First-principles data

With r2SCAN+rVV10, we obtain for Ba2CuAsO (space group P2_1/m) a conventional cell volume (Z = 2) of 241.9 Å³ and a volume per atom of 24.19 Å³. With GFN1-xTB (tight binding), we obtain for HfSi5N8 (space group Pm) a conventional cell volume of 168.4 Å³, a number of atoms in the cell of 14 and a volume per atom of 12.03 Å³. Calculations on MgS (space group P6_3mc) with CHGNet 0.3.0 (machine-learned potential) yield a conventional cell volume (Z = 4) of 184.8 Å³ and a volume per atom of 23.10 Å³. With r2SCANh, we obtain for ScTi15S32 (space group R-3m) a conventional cell volume (hexagonal axes, 144 atoms) of 2853 Å³. Calculations on Rb3Na2Gd5O10 (space group P-1) with DFT-r2SCAN yield a conventional cell volume of 335.2 Å³, a number of atoms in the cell of 20 and a volume per atom of 16.76 Å³. Calculations on CdZnSn2O6 (space group R3) with DFT-PBE yield a conventional cell volume (hexagonal axes) of 387.3 Å³ and a number of formula units Z of 3. With r2SCAN+rVV10, we obtain for MoSTe (space group R3m) a conventional cell volume (hexagonal axes, Z = 3) of 193.5 Å³ and a volume per atom of 21.50 Å³. Calculations on CoAl2 (space group Fm-3m) with DFT-PBEsol yield a conventional cell volume (Z = 4) of 176.1 Å³. Calculations on Zr6MoAu (space group I4/mmm) with DFT-r2SCAN yield a conventional cell volume (Z = 2) of 337.9 Å³. With r2SCAN+D3(BJ), we obtain for HfPt2Se3Te3 (space group P3m1) a conventional cell volume of 220.8 Å³, a number of atoms in the cell of 9 and a volume per atom of 24.54 Å³. With DFT (LDA), we obtain for inverse perovskite Sr3SnO a conventional cell volume (5 atoms) of 127.6 Å³ and a volume per atom of 25.52 Å³. With DFT-PBEsol, we obtain for InGaPSb (space group P3m1) a conventional cell volume of 107.6 Å³ and a number of formula units Z of 1. Calculations on Ag2Al3 (space group I4/mmm) with DFT-r2SCAN yield a conventional cell volume of 164.2 Å³, a number of formula units Z of 2 and a volume per atom of 16.42 Å³. With DFT-PBEsol, we obtain for Ni2Ge (space group P6_3/mmc) a conventional cell volume of 68.42 Å³ and a number of formula units Z of 2. With SevenNet-0 (machine-learned potential), we obtain for NiCu (space group Pm-3m) a conventional cell volume (Z = 1) of 22.68 Å³. With r2SCAN+rVV10, we obtain for Ti2WO7 (space group P2_1) a conventional cell volume (Z = 2) of 247.4 Å³.